First-principles data

With DFT-r2SCAN, we obtain for theta-Al2O3 in C2/m, No. 12 a convex hull distance ΔE_hull of 21 meV/atom, a cohesive energy Ec of 6.43 eV/atom and a theoretical density of 3.62 g/cc. Experimentally, it has a density of 3.56 g/cm³ (θ, monoclinic). Experimentally, Al2O3 (phase not stated) has a cohesive energy of 6.33 eV per atom (atomization enthalpy at 298 K, from measured heats, thermochemical cycle). Calculations on orthorhombic Ca4N2S in Cmcm, No. 63 with DFT-r2SCAN yield a convex hull distance ΔE_hull of 17 meV/atom, a cohesive energy Ec of 4.35 eV/atom and a theoretical density of 2.76 g/cc. With r2SCAN+U, we obtain for NaAlVCl6 in P-31c a convex hull distance ΔE_hull of 26 meV/atom and a theoretical density of 2.54 g/cc. With DFT-r2SCAN, we obtain for Pb2(CO3)F2 in Pbcn a convex hull distance ΔE_hull of 0.0 meV/atom, a cohesive energy Ec of 4.84 eV/atom, a theoretical density of 7.40 g/cc and an E_form (SOC) of -1.808 eV/atom. With DFT-r2SCAN, we obtain for triclinic Na2Cu7O2(SeO3)4Cl4 in P-1, No. 2 a convex hull distance ΔE_hull of 0.0 meV/atom, a cohesive energy Ec of 3.70 eV/atom and a theoretical density of 4.12 g/cc. Calculations on orthorhombic NaTi2N3 in Cmcm, No. 63 with DFT-r2SCAN yield a convex hull distance ΔE_hull of 73 meV/atom, a cohesive energy Ec of 5.56 eV/atom and a theoretical density of 3.65 g/cc. With DFT-r2SCAN, we obtain for tetragonal Ag2HgGeS4 in I-42m, No. 121 a convex hull distance ΔE_hull of 11 meV/atom, a cohesive energy Ec of 3.03 eV/atom, a theoretical density of 5.53 g/cc and an E_form (SOC) of -0.289 eV/atom. Experimentally, Ag2HgGeS4 (orthorhombic) has a density of 5.629 g/cm³ (X-ray density). Calculations on triclinic La4Mn3TiO12 in P-1, No. 2 with r2SCAN+U yield a convex hull distance ΔE_hull of 0.0 meV/atom and a theoretical density of 6.36 g/cc. Calculations on monoclinic LiPbVO4 in P2_1/m, No. 11 with r2SCAN+rVV10 yield a convex hull distance ΔE_hull of 46 meV/atom, a cohesive energy Ec of 5.25 eV/atom, a theoretical density of 5.65 g/cc and an E_form (SOC) of -2.199 eV/atom. With DFT-r2SCAN, we obtain for triclinic NaCuZr2F11 in P-1, No. 2 a convex hull distance ΔE_hull of 13 meV/atom, a cohesive energy Ec of 5.21 eV/atom and a theoretical density of 3.78 g/cc. With DFT-r2SCAN, we obtain for hexagonal Ca10V6O25 in P-6, No. 174 a convex hull distance ΔE_hull of 0.0 meV/atom, a cohesive energy Ec of 6.02 eV/atom and a theoretical density of 3.13 g/cc. Calculations on triclinic Ba2CuMgMn2F14 in P-1, No. 2 with r2SCAN+U yield a convex hull distance ΔE_hull of 26 meV/atom and a theoretical density of 4.66 g/cc.